Computed values

r2SCAN+rVV10 predicts that SrAg2 (space group P6/mmm) has a calculated band gap Eg of 0.00 eV.

r²SCAN gives BaSrNbMoO6 (space group P4/nmm) a crystallographic density Dx of 6.32 g cm⁻³, an E_coh of 6.21 eV atom⁻¹ and a DOS at the Fermi level of 0.067 per eV per atom.